Computed values

* TbYAl8 in Imm2: GGA-PBEsol (remark: another spin order may be lower) net magnetic moment 5.75 μB/formula unit
* Ta2CoAl4 in Cm: r²SCAN (remark: another spin order may be lower) net magnetic moment 1.52 μB/formula unit
* TiMoMnRu3Ga2 in Cmme: GGA-PBEsol net magnetic moment 0.95 μB/formula unit
* HgCdO2 in R-3m: r²SCAN+rVV10 net magnetic moment 0.00 μB/formula unit
* LuMnF6 in I4/mmm: r²SCAN+U net magnetic moment 0.00 μB/formula unit
* Ba2ZnBr4F2 in Pm: r²SCAN net magnetic moment 0.00 μB/formula unit
* Ag2Te4O11 in Pmmn: r²SCAN net magnetic moment 0.00 μB/formula unit
* FeRh2Ir2 in Immm: r²SCAN net magnetic moment 0.00 μB/formula unit
* HfMnCoRh in F-43m: WC (remark: another spin order may be lower) net magnetic moment 4.98 μB/formula unit
* ScGaO3 in P63/mmc: r²SCAN net magnetic moment 0.00 μB/formula unit
* Ti2MnRh2CuAl2 in P-4m2: r²SCAN net magnetic moment 0.00 μB/formula unit
* Y4Ni3Si4 in P-6m2: r²SCAN net magnetic moment 0.00 μB/formula unit
* antifluorite K2O: r²SCAN net magnetic moment 0.00 μB/formula unit
* LuIn2 in P6/mmm: r²SCAN net magnetic moment 0.00 μB/formula unit
* Zr15O29(TeO3) in P1: r²SCAN net magnetic moment 0.00 μB/formula unit
* AcF3 in Pmmn: GGA-PBEsol net magnetic moment 0.00 μB/formula unit
* UCoSn in P-62m: r²SCAN net magnetic moment 2.14 μB/formula unit
* CsK2TiF6 in P2_1/c: r²SCAN+U net magnetic moment 1.0 μB/formula unit
* Ba3PbAlF5 in R-3m: r²SCAN net magnetic moment 0.00 μB/formula unit
* Y5Al3C4 in C2/m: r²SCAN net magnetic moment 0.00 μB/formula unit
* K2(BF4)(HF2) in R3m: r²SCAN+rVV10 net magnetic moment 0.00 μB/formula unit
* Gd5Si3 in P63/mcm: optB88-vdW net magnetic moment 36.79 μB/formula unit
* Ti3Bi in P2_1/m: r²SCAN net magnetic moment 0.00 μB/formula unit
* NaAuTe in P63/mmc: r²SCAN net magnetic moment 0.00 μB/formula unit
* γ′-Fe3NiN: r²SCAN net magnetic moment 8.87 μB/formula unit
* Na2ZnCo2O5 in P-3: r²SCAN (remark: the magnetic order is undecided) net magnetic moment 0.13 μB/formula unit
* CoNi4Cu3 in Cmm2: MVS (remark: another spin order may be lower) net magnetic moment 4.42 μB/formula unit
* BiReO4(TeO3) in P2_1: r²SCAN net magnetic moment 0.00 μB/formula unit
* Pt5Ni4 in C2/m: r²SCAN net magnetic moment 5.51 μB/formula unit
* NiP2O6 in C2/m: LC-ωPBE (remark: another spin order may be lower) net magnetic moment 2.00 μB/formula unit
* SrMg5Sn2 in Immm: r²SCAN net magnetic moment 0.00 μB/formula unit
* Mn2ZnS3 in Immm: LDA (remark: not the ground state) net magnetic moment 8.89 μB/formula unit